First-principles data

a-SbSe (atomic ratio Sb:Se = 30:70) / r2SCAN+rVV10 (remark: a learned potential made the glass) / mean number of nearest neighbours 2.49 / formation energy E_f -0.103 eV/atom